crystal	symmetry	theory	result
ZrTi3Sb2P2	P3m1, No. 156	PBEsol+SOC	λep 0.13; Σλ_ν/λ for the three lowest phonon branches (ν = 1–3) 14 %; Tc 0.00 K; anisotropic Tc 0.00 K; renormalized Sommerfeld coefficient γ0(1 + λep) 6.5 mJ/(K² mol of formula units); N_↑(EF) + N_↓(EF) 0.30 per eV per atom
Zr4BN3	Pm-3m, No. 221	DFT (r2SCAN)	λep 0.61; Σλ_ν/λ for the three lowest phonon branches (ν = 1–3) 29 %; Tc 5.3 K; anisotropic Tc 6.0 K; McMillan superconducting critical temperature 6.1 K; Allen–Dynes Tc 6.3 K